Calculated properties

r2SCAN+rVV10 gives triclinic As2OS2 in P-1 a second-order elastic constant C45 of -8.5 GPa, a second-order elastic constant C46 of 3.2 GPa and a second-order elastic constant C56 of -3.3 GPa.
DD-RSH-CAM predicts that CaZn5O6 in P31m has a theoretical lowest direct band-gap energy E_dir of 4.505 eV.
GGA-PBEsol predicts that orthorhombic Hf2PbBaO6 in Imm2 has an electron band mass of 0.41 m₀.
r2SCAN+rVV10 gives amorphous Si90La10 oxide (remark: a learned potential made the glass; the cells have voids) a ρ of 2.69 g cm⁻³.
r²SCAN predicts that orthorhombic AlZn2BaSi in Imm2 has a CIE L* of 78, a redness (a*) of -2, a CIELAB b* of -3 and a chroma C* of 4.
r2SCAN+U+rVV10 gives trigonal MnPbCaBr6 in P-31c a mean Ca Bader volume of 13.6 Å^3, a mean Pb Bader volume of 25.6 Å^3, a mean Mn Bader volume of 12.3 Å^3 and a mean Br Bader volume of 38.4 Å^3.
r2SCAN+rVV10 gives orthorhombic C7H6NNaO3S2 in P212121 an electron band mass of 6.60 m₀.
DFT-LDA gives trigonal SnGa2Cu2 in P-3m1 a volume per atom of 16.7 Å³/atom.
r²SCAN gives the (001) face of monoclinic Ni5Co in C2/m (outermost layer Ni, subsurface Ni and Co) a work function of 4.51 eV.
r²SCAN predicts that cubic InPtV6 in Pm-3 has an imaginary part of the interband dielectric function at 3 eV of 18 and an imaginary part of the interband dielectric function at 5 eV of 8.7.
an independent-particle absorption spectrum (r2SCAN, shifted to HSE06's gap) predicts that tetragonal BiMnBaF in P4/nmm (gap: HSE06, wavelength: 193, thickness: 500) has a theoretical absorption onset relative to the band gap of 0.03 eV, a real part of the complex refractive index at 193 nm of 1.10 and an optical birefringence at 193 nm of 0.235.
HSE predicts that tetragonal Pb3SbF9 in P4/nmm has a theoretical electronic band gap of 5.55 eV.
r²SCAN gives hexagonal Ga2La in P6/mmm an ω_max of 247 cm⁻¹, a mean phonon frequency of 128 cm⁻¹, a Debye temperature θ_D from the average phonon frequency of 245 K, a largest gap in the phonon spectrum of 0 cm⁻¹, a zero-point energy of 23.8 meV per atom and a c_V(298 K) of 0.259 J/g·K.
r2SCAN+rVV10 predicts that monoclinic SmRb3P2S8 in P21 has a density-of-states mass of conduction electrons of 1.0 m₀, an effective density of states for electrons at T = 300 K of 2.7e+19 per cm³, an energy offset of the second conduction band from the first of 0.03 eV, a m_h of 1.7 m₀, a density of states effective mass of holes of 2.9 m₀ and a hole effective density of states (Nv) at 300 K of 1.3e+20 per cm³.
r2SCAN+rVV10 with HSE06 band edges predicts that a bilayer with ZrNBr on top of MoS2 (remark: this method failed a lab check: barrier for holes) has an E_v(MoS2) - E_v(ZrNBr) of 0.750 eV.
r²SCAN gives monoclinic CdSbS2Br in C2/m a density of states effective mass of holes of 2.5 m₀, a hole effective density of states (Nv) at 300 K of 9.8e+19 per cm³ and an energy separation ΔE to the next valence band of 0.22 eV.